Computed values

K2HgSiO4 (I-4) was studied in r²SCAN, where its heat of formation equals -1.96 eV per atom.

TiB3O6 (P6_3cm) was studied in r²SCAN, where its heat of formation equals -2.68 eV per atom.

Cr2PSe6 (P-31m) was studied in r2SCAN+rVV10, where its heat of formation equals -0.46 eV per atom.

Measurements on YPt (phase not stated) find a formation enthalpy of -1.078 eV/atom (298 K, high temperature calorimetry). YPt (Cmcm) was studied in r²SCAN, where its heat of formation equals -1.34 eV per atom.

ZrNb2Rh5 (Pbam) was studied in r²SCAN, where its heat of formation equals -0.55 eV per atom.

V3Mn3C4 (C2/m) was studied in r²SCAN, where its heat of formation equals -0.35 eV per atom.

Within r²SCAN, Li3MnAl2NbO7 (Pc) is found to have a heat of formation of -2.68 eV per atom.

Li3Al(BO3)2 (P-1) was studied in r²SCAN, where its heat of formation equals -2.68 eV per atom.

Within GGA-PBEsol, TiV2C3 (P2_1/m) is found to have a heat of formation of -0.66 eV per atom.

Within GGA-PBEsol, Zn4SnSiO8 (I-4) is found to have a heat of formation of -1.73 eV per atom.

RbTm5S8 (C2/m) was studied in r2SCAN+rVV10, where its heat of formation equals -2.34 eV per atom.

Sc2ZrO5 (P-1) (no spin) was studied in r²SCAN, where its heat of formation equals -3.78 eV per atom.